| Formula | Space group | Functional | Result |
|---|---|---|---|
| ScAgCdP$_{2}$ | P3m1 | BEEF-vdW | unit cell volume 99.59 Å³; number of atoms in the cell 5; volume per atom 19.92 Å³ |
| VMoGe$_{4}$ | C2/m | hybrid DFT (HSE06) | unit cell volume 174.7 Å³; number of formula units Z 2 |
| LiSc$_{2}$CoC$_{4}$ | Immm | DFT (r2SCAN) | unit cell volume (16 atoms) 168.6 Å³; volume per atom 10.54 Å³ |
| Hf2Zr5CN6 | Cm | DFT (PBEsol) | unit cell volume 330.7 Å³; number of atoms in the cell 28 |